{"formula": "Ga8Sn", "sg": "I4/mmm", "case": "(110) surface, 6.1 Å film", "xc": "r²SCAN", "computed bandgap [eV]": 0.00}
{"formula": "Rh-Pt compound Rh2Pt7", "sg": "No. 69", "xc": "PET-OMat-S (machine-learned potential)", "Voigt–Reuss–Hill shear modulus [GPa]": 61.28, "polycrystalline Young's modulus (Hill) [GPa]": 169.1, "Poisson's ratio ν_H in the Hill approximation": 0.380, "v_L (polycrystal) [km s⁻¹]": 4.076, "polycrystalline shear wave velocity [km s⁻¹]": 1.796, "Debye temperature (elastic) [K]": 243.3}
{"formula": "vanadium chromium gallium nitride VCrGaN", "sg": "No. 164", "xc": "r²SCAN", "d_NN(V–N) [Å]": 2.01, "d_NN(Cr–N) [Å]": 2.03, "d_NN(V–Ga) [Å]": 2.68}
{"formula": "sodium lithium bismuth oxide Na3LiBi2O6", "sg": "No. 12", "xc": "r²SCAN", "Bi quadrupolar coupling constant C_Q (absolute value) [MHz]": 67.5, "highest-frequency Bi NQR line [MHz]": 11.2}
{"formula": "Fe-Ga compound Fe5Ga3", "sg": "No. 65", "case": "neutral Fe vacancy (site 1 of 3), 32-atom cell, Fe-rich", "xc": "PET-OMat-S (machine-learned potential)", "E_form [eV]": 1.19}
{"formula": "thallium cadmium iodide Tl4CdI6", "sg": "No. 128", "xc": "r2SCAN and r2SCAN+rVV10", "static dielectric constant κ": 21.3}
{"formula": "CaZnW2O8", "sg": "I-4", "xc": "PET-OMAD-S (machine-learned potential)", "volume per atom [Å^3/atom]": 11.7}
{"formula": "rubidium calcium uranium telluride Rb2CaUTe4", "sg": "No. 10", "xc": "r2SCAN+rVV10", "conduction-band effective mass at 13° from the a axis [m_0]": 6.4, "m_e* along b [m_0]": 13, "electron effective mass along a direction 13° from the reciprocal axis c* [m_0]": 24}